{"compound": "Sr2CuAg3", "space_group": "Fmmm, no. 69", "method": "r2SCAN", "number of electrons in occupied 3d states per Cu atom": 9.9, "occupied Cu 3d band center relative to the Fermi level [eV]": -2.57, "number of electrons in occupied 4d states per Ag atom": 9.9, "occupied Ag 4d band center relative to the Fermi level [eV]": -5.07}
{"compound": "cubic V3Sn(110) on a tetragonal CuAlSe2(101) substrate", "method": "r²SCAN+rVV10", "remark": "this method failed a lab check: work of separation", "work per unit area to separate the interface into two free surfaces [J/m²]": 3.06}
{"compound": "spinel MgSc2S4", "system": "hole transport", "method": "HSE06+SOC", "thermopower S with 1e+18 carriers/cm³ at 600 K [μV K⁻¹]": 677, "thermopower S with 1e+19 carriers/cm³ at 600 K [μV K⁻¹]": 479, "thermopower S with 1e+20 carriers/cm³ at 600 K [μV K⁻¹]": 287, "thermopower S with 1e+21 carriers/cm³ at 600 K [μV K⁻¹]": 125}
{"compound": "La2NiRh2", "space_group": "Immm, no. 71", "method": "r2SCAN", "remark": "metallic, and in good metals electrons carry most of the heat", "Pugh ratio (K/G)": 6.48, "speed of sound (longitudinal) [km/s]": 3.72, "sound velocity v_T (shear mode) [km/s]": 1.33, "average sound velocity [km/s]": 1.51, "Θ_D [K]": 164, "lower limit of lattice thermal conductivity [W/m-K]": 0.47}
{"compound": "LaTiO2N", "space_group": "Ima2, no. 46", "system": "(100) face", "method": "r2SCAN", "surface energy per unit area [J/m²]": 1.3}
{"compound": "Hf5TiN5", "space_group": "C2/m, no. 12", "system": "(100) face, 4.7 Å film", "method": "r²SCAN+SOC", "remark": "doubtful: it includes the strain energy of another functional's geometry", "surface energy per unit area [J/m²]": 3.1}
{"compound": "YPtIn5", "space_group": "P4/mmm, no. 123", "method": "r2SCAN", "bulk resistivity times mean free path along the axis where the product is largest [×10⁻¹⁶ Ω m²]": 24.6}
{"compound": "C10H17N3O6", "space_group": "P-1, no. 2", "method": "r²SCAN+rVV10 shifted to the HSE06 gap", "calculated E_onset − E_g [eV]": 0.09, "photovoltaic efficiency limit of a 0.5 μm film from direct optical transitions [%]": 19.9}